First-principles data

formula, method, work of separation W_sep [J m⁻²], minimum atom–atom distance between film and substrate [angstrom], contact potential [eV]
P4/mmm TiAl(110) on Fm-3m HfC(100), r2SCAN+rVV10, 2.42, 2.07, -0.22